Within r²SCAN+SOC, orthorhombic gold phosphide AuP (space group Imma) (remark: The undoped crystal's own electrons and holes change the coefficient by 10 μV/K or more up to 10¹⁸ per cm³ at 600 K and up to 10¹⁹ at 900 K, and the second set's often at heavier doping and lower temperature too. Those values hang on the gap, and on giving electrons and holes the same relaxation time. r2SCAN usually makes a gap too narrow. HSE06 gives these bands a gap of 1.19 eV) is found to have a undoped Seebeck coefficient with scattering by density of states (600 K) of -647 μV/K and a undoped Seebeck coefficient with scattering by density of states (900 K) of -432 μV/K.
Within HSE06+SOC, In2Sn3S7 (space group P21/m) is found to have a undoped Seebeck coefficient with scattering by density of states (600 K) of -30 μV/K and a undoped Seebeck coefficient with scattering by density of states (900 K) of 70 μV/K.
orthorhombic strontium scandium aluminum selenide Sr₂ScAlSe₅ (space group Cmc2₁) was studied in r²SCAN+SOC, where its undoped Seebeck coefficient with scattering by density of states (900 K) equals -652 μV/K.
Within r²SCAN+SOC, triclinic Cu₂InAlSeS₃ (space group P1) (remark: The undoped crystal's own electrons and holes change the coefficient by 10 μV/K or more up to 10¹⁸ per cm³ at 900 K, and the second set's often at heavier doping and lower temperature too. Those values hang on the gap, and on giving electrons and holes the same relaxation time. r2SCAN usually makes a gap too narrow. HSE06 gives these bands a gap of 1.87 eV) is found to have a undoped Seebeck coefficient with scattering by density of states (600 K) of -836 μV/K and a undoped Seebeck coefficient with scattering by density of states (900 K) of -538 μV/K.
orthorhombic intermetallic Rb₃Au₇ (space group Cmmm) was studied in r²SCAN+SOC (remark: The undoped crystal's own electrons and holes change the coefficient by 10 μV/K or more up to 10²¹ per cm³ at 300 K, up to 10²¹ at 600 K and up to 10²¹ at 900 K, and the second set's often at heavier doping and lower temperature too. Those values, of which some even have their sign reversed, hang on the overlap, and on giving electrons and holes the same relaxation time. r2SCAN can close a real gap. HSE06 gives these bands no gap), where its undoped Seebeck coefficient with scattering by density of states (300 K) equals -7 μV/K, its undoped Seebeck coefficient with scattering by density of states (600 K) equals -9 μV/K and its undoped Seebeck coefficient with scattering by density of states (900 K) equals -4 μV/K.
tetragonal CuAl₃P₂Se₂ (space group P4̄m2) was studied in HSE06+SOC, where its undoped Seebeck coefficient with scattering by density of states (900 K) equals -961 μV/K.
Within r²SCAN+SOC, cubic ordered Mg₀.₂₅Cd₀.₇₅Se (space group P4̄3m) is found to have a undoped Seebeck coefficient with scattering by density of states (900 K) of -820 μV/K.
Within r²SCAN+SOC, tetragonal praseodymium bismuth nitride Pr₂BiN (space group P4/nmm) (remark: The undoped crystal's own electrons and holes change the coefficient by 10 μV/K or more up to 10²⁰ per cm³ at 300 K, up to 10²¹ at 600 K and up to 10²¹ at 900 K, and the second set's often at heavier doping and lower temperature too. Those values, of which some even have their sign reversed, hang on the overlap, and on giving electrons and holes the same relaxation time. r2SCAN can close a real gap. In the DFT code and without spin-orbit coupling, HSE06 gives these bands no gap) is found to have a undoped Seebeck coefficient with scattering by density of states (300 K) of -7 μV/K, a undoped Seebeck coefficient with scattering by density of states (600 K) of -7 μV/K and a undoped Seebeck coefficient with scattering by density of states (900 K) of -9 μV/K.
rhombohedral silver rhodium selenide AgRhSe₂ (space group R3̄m) was studied in HSE06+SOC, where its undoped Seebeck coefficient with scattering by density of states (600 K) equals -533 μV/K and its undoped Seebeck coefficient with scattering by density of states (900 K) equals -401 μV/K.
tetragonal calcium tungsten nitride Ca₃W₂N₆ (space group I4/mmm) was studied in HSE06+SOC, where its undoped Seebeck coefficient with scattering by density of states (600 K) equals -24 μV/K and its undoped Seebeck coefficient with scattering by density of states (900 K) equals -44 μV/K.
monoclinic rhodium arsenide RhAs₂ (space group P2₁/c) was studied in r²SCAN+SOC (remark: The undoped crystal's own electrons and holes change the coefficient by 10 μV/K or more up to 10¹⁹ per cm³ at 600 K and up to 10²⁰ at 900 K, and the second set's often at heavier doping and lower temperature too. Those values hang on the gap, and on giving electrons and holes the same relaxation time. r2SCAN usually makes a gap too narrow. HSE06 gives these bands a gap of 0.68 eV), where its undoped Seebeck coefficient with scattering by density of states (300 K) equals -106 μV/K, its undoped Seebeck coefficient with scattering by density of states (600 K) equals 89 μV/K and its undoped Seebeck coefficient with scattering by density of states (900 K) equals 118 μV/K.
tetragonal intermetallic Ba₃Sn₂ (space group P4₃2₁2) was studied in HSE06+SOC, where its undoped Seebeck coefficient with scattering by density of states (600 K) equals -427 μV/K and its undoped Seebeck coefficient with scattering by density of states (900 K) equals -268 μV/K.
Within HSE06+SOC, tetragonal Ba₅Sb₃F (space group I4/mcm) is found to have a undoped Seebeck coefficient with scattering by density of states (900 K) of 135 μV/K.
Within HSE06+SOC, hexagonal intermetallic YAgSn (space group P6₃mc) is found to have a undoped Seebeck coefficient with scattering by density of states (300 K) of 9 μV/K, a undoped Seebeck coefficient with scattering by density of states (600 K) of 24 μV/K and a undoped Seebeck coefficient with scattering by density of states (900 K) of 29 μV/K.
Within r²SCAN+SOC, rhombohedral GeSb₂Se₄ (space group R3m) (remark: The undoped crystal's own electrons and holes change the coefficient by 10 μV/K or more up to 10¹⁹ per cm³ at 300 K, up to 10²⁰ at 600 K and up to 10²⁰ at 900 K, and the second set's often at heavier doping and lower temperature too. Those values, of which some even have their sign reversed, hang on the gap, and on giving electrons and holes the same relaxation time. r2SCAN usually makes a gap too narrow. HSE06 gives these bands a gap of 0.08 eV) is found to have a undoped Seebeck coefficient with scattering by density of states (300 K) of -50 μV/K, a undoped Seebeck coefficient with scattering by density of states (600 K) of -20 μV/K and a undoped Seebeck coefficient with scattering by density of states (900 K) of -13 μV/K.
hexagonal lanthanum titanium arsenide La₃TiAs₅ (space group P6₃/mcm) was studied in r²SCAN+SOC (remark: The undoped crystal's own electrons and holes change the coefficient by 10 μV/K or more up to 10²¹ per cm³ at 300 K, up to 10²¹ at 600 K and up to 10²¹ at 900 K, and the second set's often at heavier doping and lower temperature too. Those values hang on the overlap, and on giving electrons and holes the same relaxation time. r2SCAN can close a real gap. HSE06 gives these bands no gap), where its undoped Seebeck coefficient with scattering by density of states (300 K) equals 5 μV/K, its undoped Seebeck coefficient with scattering by density of states (600 K) equals 26 μV/K and its undoped Seebeck coefficient with scattering by density of states (900 K) equals 34 μV/K.
alpha-MoSi₂ (space group I4/mmm) was studied in HSE06+SOC, where its undoped Seebeck coefficient with scattering by density of states (300 K) equals 5 μV/K, its undoped Seebeck coefficient with scattering by density of states (600 K) equals 9 μV/K and its undoped Seebeck coefficient with scattering by density of states (900 K) equals 10 μV/K.
orthorhombic ordered Ga₀.₂Al₀.₈Sb (space group Imm2) was studied in r²SCAN+SOC (remark: The undoped crystal's own electrons and holes change the coefficient by 10 μV/K or more up to 10¹⁸ per cm³ at 900 K, and the second set's often at heavier doping and lower temperature too. Those values hang on the gap, and on giving electrons and holes the same relaxation time. r2SCAN usually makes a gap too narrow. HSE06 gives these bands a gap of 1.38 eV), where its undoped Seebeck coefficient with scattering by density of states (900 K) equals 151 μV/K.
Within HSE06+SOC, tetragonal AgCu₂PSe₄ (space group I4̄2m) is found to have a undoped Seebeck coefficient with scattering by density of states (600 K) of -981 μV/K and a undoped Seebeck coefficient with scattering by density of states (900 K) of -655 μV/K.
tetragonal LaCuOSe (space group P4/nmm) was studied in r²SCAN+SOC, where its undoped Seebeck coefficient with scattering by density of states (900 K) equals -756 μV/K.
monoclinic RhSbS₄ (space group C2/m) was studied in HSE06+SOC, where its undoped Seebeck coefficient with scattering by density of states (900 K) equals 390 μV/K.
Within r²SCAN+SOC, orthorhombic zirconium copper germanide Zr₂CuGe₄ (space group Cmcm) (remark: The undoped crystal's own electrons and holes change the coefficient by 10 μV/K or more up to 10²¹ per cm³ at 300 K, up to 10²¹ at 600 K and up to 10²¹ at 900 K, and the second set's often at heavier doping and lower temperature too. Those values hang on the overlap, and on giving electrons and holes the same relaxation time) is found to have a undoped Seebeck coefficient with scattering by density of states (300 K) of -12 μV/K.
Within r²SCAN+SOC, monoclinic ordered In₀.₇₅Ga₀.₂₅N (space group Cm) (remark: The undoped crystal's own electrons and holes change the coefficient by 10 μV/K or more up to 10¹⁹ per cm³ at 600 K and up to 10²⁰ at 900 K, and the second set's often at heavier doping and lower temperature too. Those values, of which some even have their sign reversed, hang on the gap, and on giving electrons and holes the same relaxation time. r2SCAN usually makes a gap too narrow. HSE06 gives these bands a gap of 1.02 eV) is found to have a undoped Seebeck coefficient with scattering by density of states (300 K) of -487 μV/K, a undoped Seebeck coefficient with scattering by density of states (600 K) of -208 μV/K and a undoped Seebeck coefficient with scattering by density of states (900 K) of -128 μV/K.
ZnGeAsP (space group R3m) was studied in r²SCAN+SOC (remark: The undoped crystal's own electrons and holes change the coefficient by 10 μV/K or more up to 10²⁰ per cm³ at 300 K, up to 10²⁰ at 600 K and up to 10²⁰ at 900 K, and the second set's often at heavier doping and lower temperature too. Those values, of which some even have their sign reversed, hang on the overlap, and on giving electrons and holes the same relaxation time. r2SCAN can close a real gap. HSE06 gives these bands a gap of 0.04 eV), where its undoped Seebeck coefficient with scattering by density of states (300 K) equals -70 μV/K, its undoped Seebeck coefficient with scattering by density of states (600 K) equals -78 μV/K and its undoped Seebeck coefficient with scattering by density of states (900 K) equals -77 μV/K.
Within r²SCAN+SOC, tetragonal copper mercury oxide Cu₂HgO₄ (space group I4₁/a) (remark: The undoped crystal's own electrons and holes change the coefficient by 10 μV/K or more up to 10²⁰ per cm³ at 600 K and up to 10²¹ at 900 K, and the second set's often at heavier doping and lower temperature too. Those values, of which some even have their sign reversed, hang on the gap, and on giving electrons and holes the same relaxation time. r2SCAN usually makes a gap too narrow. HSE06 gives these bands a gap of 1.58 eV) is found to have a undoped Seebeck coefficient with scattering by density of states (300 K) of -617 μV/K, a undoped Seebeck coefficient with scattering by density of states (600 K) of -396 μV/K and a undoped Seebeck coefficient with scattering by density of states (900 K) of -298 μV/K.
Within r²SCAN+SOC, monoclinic barium calcium gallium arsenide Ba₂CaGa₂As₄ (space group C2/m) (remark: The undoped crystal's own electrons and holes change the coefficient by 10 μV/K or more up to 10¹⁸ per cm³ at 300 K, up to 10²⁰ at 600 K and up to 10²⁰ at 900 K, and the second set's often at heavier doping and lower temperature too. Those values, of which some even have their sign reversed, hang on the gap, and on giving electrons and holes the same relaxation time. r2SCAN usually makes a gap too narrow. HSE06 gives these bands a gap of 0.52 eV) is found to have a undoped Seebeck coefficient with scattering by density of states (300 K) of -366 μV/K, a undoped Seebeck coefficient with scattering by density of states (600 K) of -202 μV/K and a undoped Seebeck coefficient with scattering by density of states (900 K) of -165 μV/K.
Within HSE06+SOC, Pt5PbSi (space group P4/mmm) is found to have a undoped Seebeck coefficient with scattering by density of states (300 K) of 11 μV/K, a undoped Seebeck coefficient with scattering by density of states (600 K) of 9 μV/K and a undoped Seebeck coefficient with scattering by density of states (900 K) of 3 μV/K.
trigonal Sn₃SeS₂ (space group P3̄m1) was studied in HSE06+SOC, where its undoped Seebeck coefficient with scattering by density of states (900 K) equals 16 μV/K.
Within r²SCAN+SOC, triclinic SrSi₇P₁₀ (space group P1) (remark: The undoped crystal's own electrons and holes change the coefficient by 10 μV/K or more up to 10¹⁹ per cm³ at 900 K, and the second set's often at heavier doping and lower temperature too. Those values hang on the gap, and on giving electrons and holes the same relaxation time. r2SCAN usually makes a gap too narrow. HSE06 gives these bands a gap of 1.36 eV) is found to have a undoped Seebeck coefficient with scattering by density of states (600 K) of -810 μV/K and a undoped Seebeck coefficient with scattering by density of states (900 K) of -554 μV/K.
hexagonal indium sulfide InS (space group P6₃/mmc) was studied in HSE06+SOC, where its undoped Seebeck coefficient with scattering by density of states (900 K) equals -910 μV/K.
Within r²SCAN+SOC, chalcopyrite CdSiP₂ is found to have a undoped Seebeck coefficient with scattering by density of states (900 K) of -774 μV/K.
Within HSE06+SOC, tetragonal mercury beryllium selenide HgBeSe₂ (space group I4̄2d) is found to have a undoped Seebeck coefficient with scattering by density of states (900 K) of -978 μV/K.